Calculated properties

## ZrAgCu (No. 107)
WC results
conventional cell volume (6 atoms): 99.32 Å³

## Hg2SSe (No. 156)
Stillinger-Weber (force field) results
unit cell volume: 106.3 Å³
number of formula units Z: 1

## Sn3Se5 (No. 166)
r2SCAN+rVV10 results
cell volume V (hexagonal axes): 626.4 Å³
number of formula units Z: 3

## Rb2MgSnF6 (No. 225)
r2SCAN+rVV10 results
volume of the conventional unit cell (40 atoms): 651.2 Å³

## PtN2 (No. 205)
r2SCAN results
volume of the unit cell (Z = 4): 112.0 Å³
volume per atom: 9.334 Å³

## Ta2NbCN2 (No. 156)
PBE results
volume of the conventional unit cell: 67.21 Å³
number of formula units Z: 1

## Sc6Ir2B (No. 71)
r2SCAN results
volume of the conventional unit cell (Z = 4): 677.5 Å³

## ordered Ga0.25Al0.75Sb0.5As0.5 (No. 6)
LDA results
unit cell volume (8 atoms): 201.1 Å³

## La3CrReO9 (No. 2)
PBE+U results
unit cell volume (Z = 2): 398.4 Å³

## RbZn2BO3F2 (R32)
SevenNet-l3i5 (machine-learned potential) results
cell volume (hexagonal axes, Z = 3): 483.6 Å³

## Pb3ZnS2Te2 (No. 156)
PBEsol results
unit-cell volume: 275.6 Å³
number of atoms in the cell: 8
volume per atom: 34.45 Å³

## CsGaI4 (No. 82)
r2SCAN+rVV10 results
unit cell volume: 518.3 Å³
number of atoms in the cell: 12
volume per atom: 43.19 Å³

## AgAl5 (No. 12)
r2SCAN+rVV10 results
unit-cell volume: 192.7 Å³
number of formula units Z: 2
volume per atom: 16.06 Å³

## ordered Sn0.5Ge0.5 (No. 51)
PBE+D3 results
volume of the unit cell (4 atoms): 119.3 Å³
volume per atom: 29.83 Å³

## Al3B8 (No. 47)
r2SCAN results
unit cell volume: 99.44 Å³
number of formula units Z: 1

## Pd9PtGa2 (No. 123)
r2SCAN results
cell volume (Z = 1): 176.9 Å³
volume per atom: 14.74 Å³